Simulation summary

DFT-r2SCAN gives Y3HfAs4 (space group Cmmm) an energy above the ground-state hull of 12 meV atom⁻¹, a cohesion energy of 5.41 eV per atom, a DOS at the Fermi level of 0.21 per eV per atom, an unrenormalised electronic heat capacity coefficient of 4.00 mJ/(mol K²), a D_calc of 6.68 g cm⁻³ and a formation energy with SOC of -1.637 eV per atom.
DFT-r2SCAN gives CaNi6Al12 (space group R-3m) an energy above the ground-state hull of 116 meV atom⁻¹, a cohesion energy of 4.30 eV per atom, a DOS at the Fermi level of 0.15 per eV per atom, an unrenormalised electronic heat capacity coefficient of 7.0 mJ/(mol K²) and a D_calc of 4.17 g cm⁻³.
r2SCAN+rVV10 predicts that RbK2Cu2Cl6 (space group C2/m) has an energy above the ground-state hull of 57 meV atom⁻¹, a cohesion energy of 3.26 eV per atom, a DOS at the Fermi level of 0.48 per eV per atom, an unrenormalised electronic heat capacity coefficient of 12.5 mJ/(mol K²) and a D_calc of 2.63 g cm⁻³.
DFT-r2SCAN predicts that HfTiRhIr (space group F-43m) has an energy above the ground-state hull of 94 meV atom⁻¹, a cohesion energy of 6.77 eV per atom, a DOS at the Fermi level of 1.06 per eV per atom, an unrenormalised electronic heat capacity coefficient of 9.96 mJ/(mol K²), a D_calc of 13.42 g cm⁻³ and a formation energy with SOC of -0.871 eV per atom.
DFT-r2SCAN gives ordered SrGa1.5Al0.5 (space group Fmmm) an energy above the ground-state hull of 3 meV atom⁻¹, a cohesion energy of 3.14 eV per atom, a DOS at the Fermi level of 0.42 per eV per atom, an unrenormalised electronic heat capacity coefficient of 2.97 mJ/(mol K²) and a D_calc of 4.34 g cm⁻³.
DFT-r2SCAN gives Ba12Cu6Al (space group Im-3) an energy above the ground-state hull of 70 meV atom⁻¹, a cohesion energy of 2.70 eV per atom, a DOS at the Fermi level of 0.85 per eV per atom, an unrenormalised electronic heat capacity coefficient of 38.2 mJ/(mol K²) and a D_calc of 4.55 g cm⁻³.
PBEsol+DMFT predicts that ZrIrCoAl (space group F-43m) has an electronic specific heat coefficient of 22.076 mJ/(mol K²).
r2SCAN+U gives Bi2NiZrO6 (space group P21/c) a phonon entropy at 50 K of 28 J/(mol K), a phonon entropy at 100 K of 79 J/(mol K), a phonon entropy at 200 K of 176 J/(mol K), a phonon entropy at 298 K of 254 J/(mol K), a phonon entropy at 600 K of 412 J/(mol K) and a phonon entropy at 1000 K of 536 J/(mol K).
DFT-r2SCAN gives Y6MgAl5 (space group Cmmm) an energy above the ground-state hull of 18 meV atom⁻¹, a cohesion energy of 4.11 eV per atom, a DOS at the Fermi level of 0.36 per eV per atom, an unrenormalised electronic heat capacity coefficient of 10.3 mJ/(mol K²) and a D_calc of 4.01 g cm⁻³.
PBEsol+DMFT predicts that Ni5Ag (space group P4/mmm) has an electronic specific heat coefficient of 128.88 mJ/(mol K²).
PBEsol+DMFT gives Ti2CrWMn2 (space group P4mm) ((1,1) superlattice) an electronic specific heat coefficient of 8.358 mJ/(mol K²).
DFT-r2SCAN gives Ca2Au7 (space group Cmcm) an energy above the ground-state hull of 0.0 meV atom⁻¹, a cohesion energy of 3.70 eV per atom, a DOS at the Fermi level of 0.30 per eV per atom, an unrenormalised electronic heat capacity coefficient of 6.39 mJ/(mol K²), a D_calc of 13.38 g cm⁻³ and a formation energy with SOC of -0.575 eV per atom.